Calculated properties

Na3Np2NbN6 in P-1, 237Np Mössbauer spectrum / r2SCAN meta-GGA / mean isomer shift δ with respect to NpAl2 -31 mm/s